Computed values

r2SCAN gives O3-type NaCrS2 [R-3m] a shear modulus of 43.5 GPa, a Young's modulus of 107 GPa, a Poisson ratio of 0.23, a density of 3.23 g/cm³, a hydrostatic bulk modulus of 64.6 GPa and a universal anisotropy index of 0.55. As measured, it has a density of 3.3 g/cm³ (caswellsilverite, calculated from cell, X-ray).
r2SCAN+U predicts that MnFeNb₄O₁₂ [P2₁] has a shear modulus of 59.8 GPa, a Young's modulus of 158 GPa, a Poisson ratio of 0.33, a density of 5.32 g/cm³, a hydrostatic bulk modulus of 151 GPa and a universal anisotropy index of 0.14.
r2SCAN+U gives SrVF₄ [C2/c] a shear modulus of 29.8 GPa, a Young's modulus of 78.4 GPa, a Poisson ratio of 0.31, a density of 4.09 g/cm³, a hydrostatic bulk modulus of 68.5 GPa and a universal anisotropy index of 0.25.
r2SCAN predicts that CeFe2Al10 [Cmcm] has a shear modulus of 80.0 GPa, a Young's modulus of 188 GPa, a Poisson ratio of 0.17, a density of 4.27 g/cm³, a hydrostatic bulk modulus of 95.2 GPa and a universal anisotropy index of 0.07.
PBEsol gives Hf₃TiNbN₅ [Cm] a shear modulus of 171 GPa and a Young's modulus of 429 GPa.
r2SCAN gives PrC6N9 [Cmcm] a shear modulus of 15.1 GPa, a Young's modulus of 39.1 GPa, a Poisson ratio of 0.30, a density of 2.38 g/cm³, a hydrostatic bulk modulus of 22.3 GPa and a universal anisotropy index of 3.0.
r2SCAN predicts that La₂IrCuC [P4/mmm] has a shear modulus of 43.6 GPa, a Young's modulus of 114 GPa, a Poisson ratio of 0.31, a density of 8.29 g/cm³, a hydrostatic bulk modulus of 96.0 GPa and a universal anisotropy index of 3.5.
r2SCAN gives Sc₂Rh₅GaB₂ [P4/mbm] a shear modulus of 102 GPa, a Young's modulus of 264 GPa, a Poisson ratio of 0.29, a density of 8.81 g/cm³, a hydrostatic bulk modulus of 212 GPa and a universal anisotropy index of 0.06.
r2SCAN gives CsInTe2 [I-42d] a shear modulus of 7 GPa and a Young's modulus of 18 GPa.
r2SCAN predicts that Ta₆RhAu [Pm3̄] has a shear modulus of 104 GPa, a Young's modulus of 271 GPa, a Poisson ratio of 0.30, a density of 16.6 g/cm³, a hydrostatic bulk modulus of 227 GPa and a universal anisotropy index of 0.69.
r2SCAN+rVV10 predicts that Y₅BiSb₄ [R3̄m] has a shear modulus of 40.0 GPa, a Young's modulus of 99.6 GPa, a Poisson ratio of 0.24, a density of 6.34 g/cm³, a hydrostatic bulk modulus of 64.7 GPa and a universal anisotropy index of 1.1.
r2SCAN gives NbCoRuZn [F-43m] a shear modulus of 84.3 GPa, a Young's modulus of 222 GPa, a Poisson ratio of 0.32, a density of 9.63 g/cm³, a hydrostatic bulk modulus of 201 GPa and a universal anisotropy index of 0.46.
r2SCAN gives Cu₂ZnSiTe₂S₂ [Fmm2] a shear modulus of 30.7 GPa, a Young's modulus of 79.8 GPa, a Poisson ratio of 0.30, a density of 5.09 g/cm³, a hydrostatic bulk modulus of 66.5 GPa and a universal anisotropy index of 0.79.
r2SCAN+rVV10 predicts that YbAu₂In [Fm3̄m] has a shear modulus of 23 GPa and a Young's modulus of 63 GPa.
r2SCAN gives Hf₄C₂BiSe [P6̄m2] a shear modulus of 82.8 GPa, a Young's modulus of 210 GPa, a Poisson ratio of 0.27, a density of 12.5 g/cm³, a hydrostatic bulk modulus of 150 GPa and a universal anisotropy index of 0.15.
r2SCAN+rVV10 gives BaZnCl4 [Pnna] a shear modulus of 10.3 GPa, a Young's modulus of 27.3 GPa, a Poisson ratio of 0.33, a density of 3.41 g/cm³, a hydrostatic bulk modulus of 26.3 GPa and a universal anisotropy index of 0.87.